Calculations on Cs2BaPb2S4 in C2/m, No. 12 with r²SCAN+rVV10 yield an electric field gradient (EFG) Vzz at cesium nuclei of -6.20 ×10²¹ V/m², a Cs-site field-gradient asymmetry parameter of 0.55, an absolute value of the nuclear quadrupole coupling constant of cesium of 0.514 MHz, a highest nuclear quadrupole resonance frequency of cesium of 0.107 MHz, an electric field gradient (EFG) Vzz at barium nuclei of -7.33 ×10²¹ V/m² and a Ba-site field-gradient asymmetry parameter of 0.06.
Calculations on AcHS in P6_3/mmc, No. 194 with r²SCAN yield an electric field gradient (EFG) Vzz at sulfur nuclei of 0.24 ×10²¹ V/m², a S-site field-gradient asymmetry parameter of 0.00, an absolute value of the nuclear quadrupole coupling constant of sulfur of 0.397 MHz and a highest nuclear quadrupole resonance frequency of sulfur of 0.198 MHz.
With r²SCAN, we obtain for Sr2Pt2Al in C2/c, No. 15 an electric field gradient (EFG) Vzz at strontium nuclei of 7.80 ×10²¹ V/m², a Sr-site field-gradient asymmetry parameter of 0.93, an absolute value of the nuclear quadrupole coupling constant of strontium of 57.5 MHz, a highest nuclear quadrupole resonance frequency of strontium of 8.89 MHz, an electric field gradient (EFG) Vzz at aluminum nuclei of -1.89 ×10²¹ V/m² and an Al-site field-gradient asymmetry parameter of 0.46.
With r²SCAN+rVV10, we obtain for Tl2CdSiTe4 in I-42m, No. 121 an electric field gradient (EFG) Vzz at tellurium nuclei of 38.0 ×10²¹ V/m² and a Te-site field-gradient asymmetry parameter of 0.44.
With r²SCAN, we obtain for SrCaAu in I4mm, No. 107 an electric field gradient (EFG) Vzz at strontium nuclei of -1.01 ×10²¹ V/m², a Sr-site field-gradient asymmetry parameter of 0.00, an absolute value of the nuclear quadrupole coupling constant of strontium of 7.42 MHz, a highest nuclear quadrupole resonance frequency of strontium of 1.24 MHz, an electric field gradient (EFG) Vzz at calcium nuclei of 1.03 ×10²¹ V/m² and a Ca-site field-gradient asymmetry parameter of 0.00.
With r²SCAN+rVV10, we obtain for Bi2CuUS6 in R3 an electric field gradient (EFG) Vzz at copper nuclei of 7.65 ×10²¹ V/m², a Cu-site field-gradient asymmetry parameter of 0.00, an absolute value of the nuclear quadrupole coupling constant of copper of 40.7 MHz and a highest nuclear quadrupole resonance frequency of copper of 20.4 MHz.
Calculations on AsPSe4 in C2/c, No. 15 with r²SCAN+rVV10 yield an electric field gradient (EFG) Vzz at arsenic nuclei of -6.82 ×10²¹ V/m², an As-site field-gradient asymmetry parameter of 0.78, an absolute value of the nuclear quadrupole coupling constant of arsenic of 51.3 MHz, a highest nuclear quadrupole resonance frequency of arsenic of 28.2 MHz, an electric field gradient (EFG) Vzz at phosphorus nuclei of -1.27 ×10²¹ V/m² and a P-site field-gradient asymmetry parameter of 0.33.
With r²SCAN, we obtain for Dy2PdGe6 in Cmce an electric field gradient (EFG) Vzz at palladium nuclei of -4.46 ×10²¹ V/m², a Pd-site field-gradient asymmetry parameter of 0.07, an absolute value of the nuclear quadrupole coupling constant of palladium of 71.2 MHz and a highest nuclear quadrupole resonance frequency of palladium of 21.3 MHz.
With r²SCAN, we obtain for PdF3 in R-3c, No. 167 an electric field gradient (EFG) Vzz at fluorine nuclei of 21.3 ×10²¹ V/m² and a F-site field-gradient asymmetry parameter of 0.42.
With r²SCAN+rVV10, we obtain for Rb3SnBr6 in R-3, No. 148 an electric field gradient (EFG) Vzz at rubidium nuclei of -2.81 ×10²¹ V/m², a Rb-site field-gradient asymmetry parameter of 0.54, an absolute value of the nuclear quadrupole coupling constant of rubidium of 9.07 MHz and a highest nuclear quadrupole resonance frequency of rubidium of 4.75 MHz.